Calculated properties

Sr2NiH4 (I4/mmm) by rSCAN -> heat of formation -0.45 eV/atom
Nd2MgCu2 (P4/mbm) by r²SCAN -> heat of formation -0.19 eV/atom
Ba2GaNbO6 (Fm-3m) by vdW-DF-C09 -> heat of formation -3.13 eV/atom
RbKSe (P4/nmm) by PET-OMat-S (machine-learned potential) -> heat of formation -1.05 eV/atom